PBEsol gives Mn3FeP2 [Pm] (remark: doubtful: it relaxed to a cell whose proportions differ from the given one's by over 8%) an electronic DOS in a window of about ±0.4 eV centered on the Fermi energy of 0.849 states/eV per atom and a largest local magnetic moment (spin contribution) of 2.288 μ_B.

WC predicts that a chromium-on-vanadium substitution (Cr(V)) in Ta2Nb3VC3 [P3m1] (site fraction 1/4) has an electronic DOS in a window of about ±0.4 eV centered on the Fermi energy of 0.478 states/eV per atom.

TM predicts that a neutral zirconium vacancy defect (Vac(Zr)) in ZrNbZn6 [P4/mmm] (cell size N_atoms = 32) has an electronic DOS in a window of about ±0.4 eV centered on the Fermi energy of 0.585 states/eV per atom.

LDA predicts that a thallium-on-indium substitution (Tl(In)) (2-fold site) in IrIn3 [P42/mnm] (site fraction 1/24) has an electronic DOS in a window of about ±0.4 eV centered on the Fermi energy of 0.339 states/eV per atom.

HSE06 predicts that a beryllium-on-nickel substitution (Be(Ni)) in rhombohedral trinickel carbide (site fraction 1/24) has an electronic DOS in a window of about ±0.4 eV centered on the Fermi energy of 0.329 states/eV per atom.

PBEsol predicts that bilayer nickelate La-326 (ε_biax = +1.2% in the (001) plane) has an electronic DOS in a window of about ±0.4 eV centered on the Fermi energy of 0.600 states/eV per atom, a strain energy of 3.978 meV per atom and an average in-plane stress (σxx + σyy)/2 (tensile > 0) of 3.938 GPa.

GFN1-xTB (tight binding) gives titanium(IV) selenide (TiSe2) [Pbcn] (ε_biax = -0.8% in the (001) plane) (remark: doubtful: it relaxed to a cell whose proportions differ from the given one's by over 8%) an electronic DOS in a window of about ±0.4 eV centered on the Fermi energy of 1.714 states/eV per atom, a strain energy of 1.478 meV per atom and an average in-plane stress (σxx + σyy)/2 (tensile > 0) of -1.011 GPa.

PBEsol predicts that neutral interstitial nitrogen (N(i)) in MgTi4N5 [Immm] (cell size N_atoms = 50) has an electronic DOS in a window of about ±0.4 eV centered on the Fermi energy of 0.291 states/eV per atom.

HSE06 predicts that a manganese-on-copper substitution (Mn(Cu)) in Ti2Pt2NiCuAl2 [P-4m2] (site fraction 1/4) has an electronic DOS in a window of about ±0.4 eV centered on the Fermi energy of 0.350 states/eV per atom.

r2SCAN predicts that Au2In2Sn [P3m1] has an electronic DOS in a window of about ±0.4 eV centered on the Fermi energy of 0.398 states/eV per atom.

HSE03 gives Ta substituting for Ti in TiW6 [R-3m] (1 in 4) an electronic DOS in a window of about ±0.4 eV centered on the Fermi energy of 0.362 states/eV per atom.

LDA predicts that a silver-on-gold substitution (Ag(Au)) (next to 4 Al and 9 Au) in Au7Al5 [C2/m] (site fraction 1/21) has an electronic DOS in a window of about ±0.4 eV centered on the Fermi energy of 0.273 states/eV per atom.